Compound, Symmetry, Theory, Unit cell volume (Z = 4) [Å³]
lanthanum cobalt silicide LaCoSi, P213, DFT (PBE), 239.3